r²SCAN+rVV10 run on TiS₂/monolayer arsenene contact finished: unrelaxed work of separation W_sep = 0.251 J/m², interfacial separation d_int = 3.34 Å, contact work function = 5.994 eV, vacuum level shift on adding the 2D layer = -0.440 eV
r²SCAN run on amorphous Mo70Ge30 (remark: a learned potential made the glass; some cells are partly ordered; not converged) finished: Seebeck coefficient S at 300 K = -4.5 μV/K
GW (G0W0@r²SCAN) run on tetragonal Bi₄Ti₃O₁₂ finished: theoretical band-gap energy = 2.61 eV; vs experiment: Bi4Ti3O12 (phase not stated): band gap 2.9 eV
G0W0 with spin-orbit coupling run on ZnBeGe₂N₄ (I4̄) finished: theoretical band-gap energy = 4.13 eV
r²SCAN with HSE06's shift run on amorphous B39N27H23Si11 at 2.801 g/cm³ (remark: a learned potential made the glass; this method failed a lab check: refractive index) finished: index of refraction at 633 nm = 2.749
r²SCAN+rVV10 with HSE06 band edges run on Hf₂TeS₆ (C2/m), hafnium self-interstitial, in the growth that favours it most (remark: further charges may be stable) finished: formation energy with the Fermi level at midgap = -0.21 eV
r²SCAN run on HfPd₅Zn (P4/mmm) finished: maximum ρλ over the transport axes = 15.3 ×10⁻¹⁶ Ω m²
PBE0 run on Al₄AsSb₃ (P3m1), +1.5% uniaxial strain along [0001] finished: theoretical band-gap energy = 1.57 eV
GGA-PBEsol run on ZrTaSi (P4/nmm) finished: formation energy per atom = -0.76 eV atom⁻¹
PET-OMAD-S (machine-learned potential) run on SnHf₂SiO₈ (C2/m) finished: atomic volume = 11.1 Å³/atom
r²SCAN+rVV10 run on Ge–Sb–Te–Se glass (13 at.% Ge, 35 at.% Sb, 25 at.% Te and 27 at.% Se) (remark: a learned potential made the glass) finished: volumetric mass density = 5.52 g/cm³
HISS run on Ra₂ZnSeO₆ (Fm3̄m), on the lattice of Ra2ZnTeO6 (remark: without LO-TO splitting) finished: highest Γ-point phonon frequency = 653 1/cm
r²SCAN with spin–orbit coupling run on CsCl-type PbS (remark: The undoped crystal's own electrons and holes change the coefficient by 10 μV/K or more up to 10²¹ per cm³ at 300 K, up to 10²¹ at 600 K and up to 10²¹ at 900 K, and the second set's often at heavier doping and lower temperature too. Those values hang on the overlap, and on giving electrons and holes the same relaxation time. r2SCAN can close a real gap. HSE06 gives these bands no gap) finished: S (undoped, 300 K) = 45 μV/K, S (undoped, 600 K) = 70 μV/K, S (undoped, 900 K) = 81 μV/K
HSE run on monoclinic Cr₃Se₄ finished: theoretical Eg (one spin channel) = 2.14 eV
GGA-PBE run on Sr2CaWO6 (P21/c) finished: formation energy per atom = -2.81 eV atom⁻¹
r²SCAN run on Si₂BP (112) surface (I4̄2d) finished: specific surface energy = 1.66 J/m²
r²SCAN with spin–orbit coupling run on CdSe (P6₃mc), electrons in the conduction band finished: S at carrier concentration 1e+18 cm⁻³ and T = 300 K = -205 μV/K, S at carrier concentration 1e+19 cm⁻³ and T = 300 K = -68 μV/K
r²SCAN run on Cr₀.₂₅Mn₀.₇₅Si (P2₁3), random-alloy phase finished: mean abs. μ_spin in Cr spheres = 1.23 Bohr magnetons, mean abs. μ_spin in Mn spheres = 2.08 Bohr magnetons, mean abs. μ_spin in Si spheres = 0.10 Bohr magnetons
r²SCAN shifted to the HSE06 gap run on Rb2Rh2US6 (C2/m) finished: RI (λ = 589 nm, ⊥ ab plane) = 2.42, index of refraction at 23° to the b-axis for a wavelength of 589 nm = 3.04, principal refractive index at 589 nm (23° from a) = 3.24
r²SCAN+rVV10 run on C₁₂H₁₀Eu₂O₁₆ (P1̄) finished: hull distance = 90 meV per atom, cohesive energy per atom = 5.35 eV atom⁻¹, crystal density = 2.95 g/cm³
r²SCAN+rVV10 run on Ba₂Ni₃ (P3̄m1) finished: second-order elastic constant C11 = 101 GPa, second-order elastic constant C12 = 35.9 GPa, second-order elastic constant C13 = 6.3 GPa, second-order elastic constant C33 = 39.8 GPa, second-order elastic constant C44 = 0.0 GPa, second-order elastic constant C14 = -0.2 GPa
r²SCAN run on Sr2NdBiO6 (P21/c), (001) surface, ending in 2 O over NdBi and, on the other side, ending in O over 2 Sr finished: γ_avg = 1.04 J/m², position of filled surface states above the valence band edge = 0.36 eV, depth of empty surface states below the conduction band minimum = 0.62 eV, half the trace of the mean surface stress tensor (tensile positive) = 0.5 N/m
TPSS run on Al₅P₄Sb (I4̄) finished: theoretical minimum direct energy gap = 1.735 eV
r²SCAN run on Ca₃In₂P₄ (Pnnm) finished: strongest IR peak position = 252 1/cm, intensity of the strongest IR band = 1087 km/mol, sum of infrared (IR) band intensities = 5164 km/mol, max. polar LO freq. = 348 1/cm